First-principles data

- ZnTi3 (Pm-3m, #221): MACE-MPA-0 (machine-learned potential) longitudinal sound velocity vl (polycrystalline) 5.307 km/s, transverse acoustic velocity vT in polycrystalline form 2.634 km/s, θD from the mean sound velocity 348.1 K
- Y3LiNa2S6 (C2/m, #12): LDA longitudinal sound velocity vl (polycrystalline) 5.397 km/s, transverse acoustic velocity vT in polycrystalline form 3.168 km/s, θD from the mean sound velocity 381.9 K
- galena (PbS) (Fm-3m), at 3 GPa: PET-OMAD-S (machine-learned potential) longitudinal sound velocity vl (polycrystalline) 3.545 km/s, transverse acoustic velocity vT in polycrystalline form 1.829 km/s, θD from the mean sound velocity 210.0 K; vs experiment: PbS (NaCl type, Fm-3m) at ambient pressure: transverse speed of sound 1910 m/s; PbS (cubic, Fm-3m) at ambient pressure: Debye temperature 227 K (single crystal); PbS (galena, Fm-3m) at ambient pressure: longitudinal speed of sound 3.77 km/s
- InBN2 (P-4m2, #115), (110)-plane biaxial strain: +0.5%: GGA-PBEsol longitudinal sound velocity vl (polycrystalline) 7.561 km/s, transverse acoustic velocity vT in polycrystalline form 4.214 km/s, θD from the mean sound velocity 650.1 K
- CsAu (Pm-3m), +0.5% biaxial strain in the (001) plane: GGA-PBEsol longitudinal sound velocity vl (polycrystalline) 1.845 km/s, transverse acoustic velocity vT in polycrystalline form 1.035 km/s, θD from the mean sound velocity 104.0 K; vs experiment: unstrained CsAu (CsCl type, Pm-3m): Debye temperature 72 K (4.2 K, from recoil-free fraction relative to metallic Au, at 1 bar, 197Au Mössbauer spectroscopy)
- L12 Pt3Y: PET-OMAD-S (machine-learned potential) longitudinal sound velocity vl (polycrystalline) 4.102 km/s, transverse acoustic velocity vT in polycrystalline form 2.157 km/s, θD from the mean sound velocity 280.7 K
- scandium bismuthide (Fm-3m, #225), same cell size and shape as ScSb: PET-OMAD-S (machine-learned potential) longitudinal sound velocity vl (polycrystalline) 3.974 km/s, transverse acoustic velocity vT in polycrystalline form 2.160 km/s, θD from the mean sound velocity 247.3 K
- strontium iodide (Fm-3m, #225): PET-OMAD-S (machine-learned potential) longitudinal sound velocity vl (polycrystalline) 2.686 km/s, transverse acoustic velocity vT in polycrystalline form 1.324 km/s, θD from the mean sound velocity 128.2 K
- Zn3MgSe4 (Cm, #8): GGA-PBEsol longitudinal sound velocity vl (polycrystalline) 4.348 km/s, transverse acoustic velocity vT in polycrystalline form 2.190 km/s, θD from the mean sound velocity 255.9 K
- Sn3SiO8 (Immm, #71): GGA-PBEsol longitudinal sound velocity vl (polycrystalline) 7.126 km/s, transverse acoustic velocity vT in polycrystalline form 3.755 km/s, θD from the mean sound velocity 560.6 K
- zinc-blende CdTe (F-43m), +0.8% uniaxial strain along [110]: GGA-PBEsol longitudinal sound velocity vl (polycrystalline) 3.205 km/s, transverse acoustic velocity vT in polycrystalline form 1.556 km/s, θD from the mean sound velocity 160.2 K; vs experiment: unstrained CdTe (zinc blende, F-43m): Debye temperature 163 K (from elastic constants); unstrained CdTe (zincblende, F-43m): longitudinal speed of sound 3.4 km/s (300 K), transverse speed of sound 1.7 km/s (300 K)
- rock-salt CaS (Fm-3m): GGA-PBEsol longitudinal sound velocity vl (polycrystalline) 6.630 km/s, transverse acoustic velocity vT in polycrystalline form 3.959 km/s, θD from the mean sound velocity 462.6 K
- AlScN2 (R3m, #160), ε_[1-100] = +0.8%, uniaxial: GGA-PBEsol longitudinal sound velocity vl (polycrystalline) 8.464 km/s, transverse acoustic velocity vT in polycrystalline form 4.123 km/s, θD from the mean sound velocity 596.3 K
- rock-salt InP (Fm-3m): PET-OMAD-S (machine-learned potential) longitudinal sound velocity vl (polycrystalline) 4.689 km/s, transverse acoustic velocity vT in polycrystalline form 2.523 km/s, θD from the mean sound velocity 307.1 K; vs experiment: InP (F-43m): longitudinal speed of sound 5.13 km/s, transverse speed of sound 3.1 km/s, Debye temperature 425 K
- Al3BAs4 (P-43m): GGA-PBEsol longitudinal sound velocity vl (polycrystalline) 6.090 km/s, transverse acoustic velocity vT in polycrystalline form 3.491 km/s, θD from the mean sound velocity 422.5 K
- 3C-silicon carbide (F-43m, #216), at a pressure of 8 GPa: PET-OMAD-S (machine-learned potential) longitudinal sound velocity vl (polycrystalline) 12.03 km/s, transverse acoustic velocity vT in polycrystalline form 7.323 km/s, θD from the mean sound velocity 1118 K; vs experiment: SiC (3C, F-43m) at ambient pressure: Debye temperature 1200 K (300 K); SiC (P63mc): transverse speed of sound 7.62 km/s (ceramic, pressureless sintered Regular Hexoloy, residual porosity, density 3.152 g/cm3, ultrasonic); SiC (cubic, F-43m) at ambient pressure: longitudinal speed of sound 11.2 km/s
- B2AsSb (R3m, #160), ε_[0001] = +1.5%, uniaxial: GGA-PBEsol longitudinal sound velocity vl (polycrystalline) 6.577 km/s, transverse acoustic velocity vT in polycrystalline form 4.184 km/s, θD from the mean sound velocity 544.3 K
- antifluorite sodium oxide: GGA-PBEsol longitudinal sound velocity vl (polycrystalline) 6.131 km/s, transverse acoustic velocity vT in polycrystalline form 3.636 km/s, θD from the mean sound velocity 496.4 K
- Cd4Te3S (Cm, #8): GGA-PBEsol longitudinal sound velocity vl (polycrystalline) 3.343 km/s, transverse acoustic velocity vT in polycrystalline form 1.576 km/s, θD from the mean sound velocity 166.9 K
- Fe2Nb2SbAs (P-4m2, #115): GGA-PBEsol longitudinal sound velocity vl (polycrystalline) 6.107 km/s, transverse acoustic velocity vT in polycrystalline form 3.311 km/s, θD from the mean sound velocity 436.7 K
- copper: MACE-MPA-0 (machine-learned potential) longitudinal sound velocity vl (polycrystalline) 4.681 km/s, transverse acoustic velocity vT in polycrystalline form 2.286 km/s, θD from the mean sound velocity 333.5 K; vs experiment: longitudinal speed of sound 4760 m/s (fcc), transverse speed of sound 2325 m/s (298 K, annealed), Debye temperature 340 K (fcc)
- perovskite potassium tantalate, at a pressure of 4 GPa: PET-OMAD-S (machine-learned potential) longitudinal sound velocity vl (polycrystalline) 7.250 km/s, transverse acoustic velocity vT in polycrystalline form 4.180 km/s, θD from the mean sound velocity 596.8 K; vs experiment: KTaO3 (cubic perovskite, Pm-3m) at ambient pressure: Debye temperature 594 K (from elastic constants, low-temperature limit)
- HgTe (F-43m), at 2 GPa: GGA-PBEsol longitudinal sound velocity vl (polycrystalline) 2.915 km/s, transverse acoustic velocity vT in polycrystalline form 1.278 km/s, θD from the mean sound velocity 133.7 K; vs experiment: HgTe (F-43m) at ambient pressure: longitudinal speed of sound 2.76 km/s (298 K); HgTe (cubic, F-43m) at ambient pressure: Debye temperature 143 K
- Li7NaSe4 (P-43m, #215): GGA-PBEsol longitudinal sound velocity vl (polycrystalline) 4.692 km/s, transverse acoustic velocity vT in polycrystalline form 2.782 km/s, θD from the mean sound velocity 345.7 K